First-principles data

GGA-PBEsol run on hexagonal close-packed Ni finished: lowest zone-center optical phonon frequency (negative if imaginary) = 143.4 cm^-1
GGA-PBEsol run on O3 W1 [Pm-3m], (111) biaxial strain, ε = +2.4% finished: lowest zone-center optical phonon frequency (negative if imaginary) = -298.7 cm^-1
GGA-PBEsol run on BeZn3S4 [I-42m] finished: lowest zone-center optical phonon frequency (negative if imaginary) = 100.5 cm^-1, relative permittivity εr (electronic contribution, averaged over directions) = 5.928, long-wavelength index of refraction (isotropic average) = 2.435, optical anisotropy Δn (ne − no) = -0.009
HSE run on TaNi2Cu [I4/mmm] finished: lowest zone-center optical phonon frequency (negative if imaginary) = 143.2 cm^-1
r²SCAN run on ordered Ga0.25Al0.75P0.5As0.5 [R3m], in the GaAl3P2Sb2 lattice finished: lowest zone-center optical phonon frequency (negative if imaginary) = 67.37 cm^-1
PET-OMAD-S (machine-learned potential) run on Ge1 Pb1 Pt2 Sr1 [P4/nmm] finished: lowest zone-center optical phonon frequency (negative if imaginary) = -43.40 cm^-1
GGA-PBEsol run on Ge2 Ir1 La1 Pd1 [I-4m2] finished: lowest zone-center optical phonon frequency (negative if imaginary) = 92.32 cm^-1, phonon-limited basal-plane resistivity at 300 K = 70.62 uOhm cm, phonon-limited resistivity along the c axis at 300 K = 62.93 uOhm cm, λep = 0.690, mean free path le of conduction electrons at 300 K = 2.851 nm
vdW-DF run on ordered Hf0.5Zr0.5STe [P-3m1] finished: lowest zone-center optical phonon frequency (negative if imaginary) = 24.08 cm^-1
N12 run on Al2 Hf1 Pd1 [P4/mmm] finished: lowest zone-center optical phonon frequency (negative if imaginary) = 139.6 cm^-1
r²SCAN run on C1 O2 [C2], (001) biaxial strain, ε = -3% finished: lowest zone-center optical phonon frequency (negative if imaginary) = 161.8 cm^-1, relative permittivity εr (electronic contribution, averaged over directions) = 2.711, long-wavelength index of refraction (isotropic average) = 1.647; vs experiment: unstrained C1 O2 (cubic): refractive index = 1.4 (at 589 nm, solid C1 O2)
HSE run on TiAl3-type Pd3In [I4/mmm], +2% equibiaxial strain in (110), other strain components zero finished: lowest zone-center optical phonon frequency (negative if imaginary) = 118.5 cm^-1
HSE run on B1 Pb1 Ti3 [Pm-3m] finished: lowest zone-center optical phonon frequency (negative if imaginary) = 138.8 cm^-1
SevenNet-0 (machine-learned potential) run on ScAuO2 [R-3m] finished: lowest zone-center optical phonon frequency (negative if imaginary) = 93.72 cm^-1
GGA-PBEsol run on Sr2AuP [Fm-3m] finished: lowest zone-center optical phonon frequency (negative if imaginary) = 74.06 cm^-1, optical anisotropy Δn (ne − no) = 0.000
GGA-PBEsol run on ordered FrNa0.5Li0.5Te [P-4m2] finished: lowest zone-center optical phonon frequency (negative if imaginary) = 34.95 cm^-1, relative permittivity εr (electronic contribution, averaged over directions) = 4.958, long-wavelength index of refraction (isotropic average) = 2.227
optB88-vdW run on hexagonal CdTe, ε = +1% along [0001], all other strain components zero finished: lowest zone-center optical phonon frequency (negative if imaginary) = 28.90 cm^-1
HSE12s run on Cu1 Pd1 Sc1 Sn1 [F-43m] finished: lowest zone-center optical phonon frequency (negative if imaginary) = 102.0 cm^-1
MACE-MPA-0 (machine-learned potential) run on Ga1 H1 Rb1 [R-3m] (remark: doubtful: it relaxed to a cell whose proportions differ from the given one's by over 8%) finished: lowest zone-center optical phonon frequency (negative if imaginary) = 67.92 cm^-1
r²SCAN+D3(BJ) run on ordered GeS0.5Te1.5 [Cm], (001) biaxial strain, ε = +0.8% (remark: doubtful: a label or description may not fit the structure that was computed) finished: lowest zone-center optical phonon frequency (negative if imaginary) = 47.18 cm^-1
GGA-PBEsol run on Ge1 In1 Sb1 [Cm], in the InGeBi lattice finished: lowest zone-center optical phonon frequency (negative if imaginary) = 36.94 cm^-1
GGA-PBEsol run on delafossite CuInO2 finished: lowest zone-center optical phonon frequency (negative if imaginary) = 124.9 cm^-1, mean κ_lat (T = 300 K) = 28.09 W/mK, κL (⊥ c, 300 K) = 24.38 W/mK, c-axis component of the lattice thermal conductivity tensor at 300 K = 35.53 W/mK, κl,avg (300 K, no isotope scattering) = 28.70 W/mK
GGA-PBEsol run on Sn2Ge3SSe4 [R3m] finished: lowest zone-center optical phonon frequency (negative if imaginary) = 41.73 cm^-1
r²SCAN run on t-HfO2, uniaxial strain ε = +1.5% along [001] finished: lowest zone-center optical phonon frequency (negative if imaginary) = 56.23 cm^-1
r²SCAN run on ZnC4H4O4 [C2] finished: lowest zone-center optical phonon frequency (negative if imaginary) = 83.24 cm^-1, relative permittivity εr (electronic contribution, averaged over directions) = 2.450, long-wavelength index of refraction (isotropic average) = 1.565
MACE-MPA-0 (machine-learned potential) run on ordered BaZr0.5Ti0.5S3 [Fm-3m] finished: lowest zone-center optical phonon frequency (negative if imaginary) = -88.39 cm^-1
GGA-PBEsol run on Mg1 O6 P2 [P-31m], in the MgAs2O6 lattice finished: lowest zone-center optical phonon frequency (negative if imaginary) = 179.5 cm^-1
Stillinger-Weber (force field) run on ordered Cd0.5Hg0.5S0.25Se0.75 [P3m1] finished: lowest zone-center optical phonon frequency (negative if imaginary) = 37.27 cm^-1
HSE run on Fe1 Ge1 Ru1 Ti1 [F-43m], uniaxial strain ε = +3% along [001] finished: lowest zone-center optical phonon frequency (negative if imaginary) = 213.4 cm^-1
HSE run on Ge2 La1 Mg1 [P4/mmm], in the MgLaSn2 lattice finished: lowest zone-center optical phonon frequency (negative if imaginary) = -61.42 cm^-1
GGA-PBEsol run on perovskite KZnF3, external pressure of 5 GPa finished: lowest zone-center optical phonon frequency (negative if imaginary) = 137.0 cm^-1
PET-MAD-S 1.6 (machine-learned potential) run on Cu2STe [I-42d] finished: lowest zone-center optical phonon frequency (negative if imaginary) = 68.57 cm^-1
EAM (force field) run on WPtAg [P4/nmm] finished: lowest zone-center optical phonon frequency (negative if imaginary) = 46.25 cm^-1